Formula; Space group; Case; lab value; Method; Theoretical band gap [eV]
312 MAX phase Ti3GeC2; -; -; band gap 0 eV (MAX phase, a metal, no gap); hybrid DFT (HSE06); 0.00
NbS2H; R3m; -; -; EV93; 1.85
ordered In0.5Al0.5S0.25Se0.75; Cm; -; -; DD-RSH-CAM; 2.46
ZrSeS; P-3m1; -; band gap 1.46 eV (single crystal, n-type, approximate); hybrid DFT (HSE06); 0.76
CsRbNaAlH6; F-43m; biaxially strained by +0.5% in the (001) plane; -; HISS; 3.75
Al4NPAs2; P-42m; -; -; DFT (r2SCAN); 0.33
CoPt3Fe4; C2/m; -; -; hybrid DFT (HSE06); 0.00
CrSO4·5H2O; P-1; -; -; r2SCAN+U+rVV10; 2.40